crystal & space group & case & method & remark & result \\
\hline
Pa6NpN12 & R-3 & - & r²SCAN & - & vib. free energy (50 K) 60 meV per atom; vib. free energy (100 K) 59 meV per atom; vib. free energy (200 K) 48 meV per atom; vib. free energy (298 K) 30 meV per atom; vib. free energy (600 K) -62 meV per atom; vib. free energy (1000 K) -241 meV per atom \\
Ta$_4$V$_2$Si$_5$ & Ibam, No. 72 & - & r²SCAN & - & average partial charge on tantalum by Bader partitioning 0.89 e; average partial charge on vanadium by Bader partitioning 0.80 e; average partial charge on silicon by Bader partitioning -1.03 e \\
LiTl$_2$SbS$_4$ & I$\bar{4}$, No. 82 & - & r2SCAN+rVV10 shifted to the HSE06 gap & - & calculated energy difference ΔE (absorption onset minus band gap) 0.32 eV; direct-transition absorption onset at α = 10 × 10⁴ cm⁻¹ 2.91 eV; α at 589 nm (direct transitions only) 0.00 per μm; ideal solar cell efficiency for a 0.5 μm thick absorber with direct absorption only 6.7 % \\
LaY$_2$Pd$_4$Ga$_2$ & C2/m, No. 12 & - & r²SCAN & - & principal EFG component V$_{zz}$ at the La site -11.0 ×10²¹ V/m²; asymmetry parameter of the electric field gradient at La 0.40; magnitude of C$_Q$(La) 54.7 MHz; maximum lanthanum nuclear quadrupole resonance (NQR) frequency 11.5 MHz; principal EFG component V$_{zz}$ at the Y site 4.30 ×10²¹ V/m²; asymmetry parameter of the electric field gradient at Y 0.81 \\
YZnGa$_2$Al$_4$ & P4/mmm, No. 123 & - & GGA-PBEsol & - & cell volume per atom 18.3 Å³/atom \\
Zr$_2$Zn$_3$Al$_3$ & Pmmm, No. 47 & - & r²SCAN & - & average partial charge on zirconium by Bader partitioning 1.07 e; average partial charge on zinc by Bader partitioning -0.65 e; average partial charge on aluminum by Bader partitioning -0.06 e \\
YAl$_7$N$_8$ & Cm, No. 8 & - & HSE & - & calculated bandgap energy 4.53 eV \\
YMo2Si2C & P4/mmm & - & PBEsol+SOC & - & electronic density of states near the Fermi level (within about 0.2 eV) 0.514 states/eV per atom \\
Rb$_6$AuBr$_5$ & C2/m, No. 12 & - & r2SCAN+rVV10 & - & hole eff. mass (7° from ab-plane normal) 9.9 m_0; effective hole mass along a direction 7° from the a axis 15 m_0; m$_h$* (∥ b) 16 m_0 \\
Ba$_2$Pd$_4$InSn$_3$ & P$\bar{4}$m2, No. 115 & - & r²SCAN & - & intraband plasma frequency 4.12 eV; root-mean-square Fermi velocity 4.94 ×10⁵ m/s; ρ·λ 15.2 ×10⁻¹⁶ Ω m²; minimum unscreened plasma frequency 3.41 eV; ω$_p$,max 4.44 eV; figure of merit ρλ along the optimal transport axis 12.7 ×10⁻¹⁶ Ω m² \\
CuAlSeS (11$\bar{1}$) surface & Cc, No. 9 & top layer S, then Al, from the bulk band edges & r²SCAN & - & VBM depth below vacuum 5.43 eV \\
CaLa$_5$ (110) surface & P4/mmm, No. 123 & film 7.7 angstroms in thickness & r2SCAN+SOC & - & work function 2.81 eV \\
CaScCF & P6$_3$mc, No. 186 & - & r²SCAN & - & density ρ 2.99 g/cc; energy above the lowest-energy combination of other phases 111 meV per atom; energy of cohesion 5.44 eV/atom \\
ZrF & R$\bar{3}$m, No. 166 & - & r2SCAN+rVV10 & metallic, and in good metals electrons carry most of the heat & Pugh ratio (K/G) 2.10; longitudinal elastic wave velocity (v$_l$) 4.27 km/s; S-wave velocity V$_S$ 2.31 km/s; mean acoustic wave velocity 2.58 km/s; Debye characteristic temperature 302 K; minimum lattice thermal conductivity 0.77 W/m-K \\
ScGaAl$_3$As$_5$ & Imm2, No. 44 & - & r²SCAN & - & wavenumber of the lowest-lying optical phonon at the Brillouin zone centre (negative if imaginary) 47.13 cm⁻¹; ε$_∞$ (isotropic average) 9.035; long-wavelength refractive index n$_∞$ averaged over polarisation directions 3.006 \\
V3Te2Se2 & C2/m & spins alternating (010) planes & GGA-PBEsol & - & electronic density of states near the Fermi level (within about 0.4 eV) 0.634 states/eV per atom; maximum site-projected spin moment 1.401 μ_B; energy relative to the ferromagnetically initialized configuration -1.85 meV per V atom \\